Computed values

## V₆O₅F₁₉ (space group P1, triclinic)
HSE06 results
calculated band gap: 3.6 eV

## WMo₃ReS₁₀ (space group Cm, monoclinic), sheet, 2 layers thick
rVV10 results
cleavage energy Ecl: 0.5 J m⁻²

## C20H22Ag2F12O4S4 (space group P-1)
r²SCAN+rVV10 results
elastic tensor component C44: 7.8 GPa
elastic tensor component C55: 6.3 GPa
elastic tensor component C66: 5.3 GPa
elastic tensor component C14: -2.1 GPa
elastic tensor component C15: -0.3 GPa
elastic tensor component C16: -0.2 GPa

## Ca2HfZrN4 (space group P2/m)
r2SCAN results
elastic tensor component C11: 389 GPa
elastic tensor component C12: 88.7 GPa
elastic tensor component C13: 72.6 GPa
elastic tensor component C22: 389 GPa
elastic tensor component C23: 72.8 GPa
elastic tensor component C33: 360 GPa